DFT-r2SCAN predicts that lanthanum on the zirconium site paired with scandium on the zirconium site (La_Zr–Sc_Zr) in monoclinic zirconia [P2₁/c] (remark: the host may rearrange around La_Zr–Sc_Zr(+1); a lower state of La_Zr–Sc_Zr(+1) may be missing; the host may rearrange around La_Zr–Sc_Zr(0)) has an ε(1+/0) − Ev of 0.04 eV.

DFT-r2SCAN predicts that Al₄ZnNi₂Zr [I4/mmm] has an elastic constant C11 of 241 GPa, an elastic constant C12 of 63.3 GPa, an elastic constant C13 of 82.4 GPa, an elastic constant C33 of 227 GPa, an elastic constant C44 of 95.6 GPa and an elastic constant C66 of 87.6 GPa.